DFT results

1. CsNa3I4 (Cmmm): r2SCAN+rVV10 shifted to the HSE06 gap index of refraction along a at a wavelength of 589 nm 1.86, index of refraction along b at a wavelength of 589 nm 1.86, refractive index along the c axis at 589 nm 1.85
2. sulfoapatite Ba10P6O24S, conduction electrons: HSE06 + SOC maximum S²σ/τ at room temperature 4.5 ×10¹⁰ W/(m K² s), maximum S²σ/τ at 600 K 9.0 ×10¹⁰ W/(m K² s), maximum S²σ/τ at 900 K 11 ×10¹⁰ W/(m K² s)
3. Ba3Ca2Ge2N6 (C2/c): r²SCAN mean Ba Bader volume 25.7 Å^3, mean Ca Bader volume 13.8 Å^3, mean Ge Bader volume 9.6 Å^3, mean N Bader volume 18.7 Å^3
4. Ti4VO8 (P1): r2SCAN+U C44 88.6 GPa, C55 66.1 GPa, C66 77.8 GPa, C14 -12.5 GPa, C15 12.0 GPa, C16 1.5 GPa
5. ScMg3Cs2F12 (R-3m, no. 166): r²SCAN magnetic moment per atom 0.06 μB/atom
6. Ir4MnW3 (I4/mmm, no. 139): r2SCAN + SOC local orbital moment on Mn for spin quantisation along the c axis 0.051 μB
7. MnPd6Cu2 (C2/m): r2SCAN + SOC magnetocrystalline anisotropy energy per unit volume 0.29 MJ/m³, anisotropy energy E_ani 0.23 meV per magnetic atom, κ (magnetic hardness) 1.26, upper bound on (BH)_max 45 kJ/m³, spin magnetization μ₀M 0.48 T
8. KNaCe2Br8 (P2/m): r2SCAN+U E above hull 52 meV per atom, calculated density 3.64 g/cc
9. TiHf2Sc6Mg3 (Cmmm, no. 65): GGA-PBEsol (remark: doubtful: it relaxed to a cell whose proportions differ from the given one's by over 8%) aggregate compressional wave velocity V_P 4.790 km s⁻¹, isotropic aggregate V_S 2.703 km s⁻¹, Θ_D (elastic) 318.7 K
10. VPd3 (Pm-3m), La substituting for V, 1 in 8: GGA-PBEsol mean density of states in a window of roughly ±0.4 eV centred on E_F 0.907 states/eV per atom, spin polarisation in the vicinity of the Fermi level 69.24 %, largest single-site spin moment (m_max) 1.461 μB
11. Cu7Ni5Ca (Imm2, no. 44): r²SCAN G-modulus 61.2 GPa, modulus of elasticity 161 GPa, Poisson ratio 0.32, calculated density 8.03 g/cc, bulk modulus under hydrostatic loading 145 GPa, A_U 0.57
12. Pt3SSe3Te2 (Cm, no. 8), neutral point defect Se(Te) (site 1 of 2), 27-atom cell, from the pure elements: PET-MAD-S 1.6 (machine-learned potential) (remark: doubtful: it includes the strain energy of another functional's geometry) formation energy -0.06 eV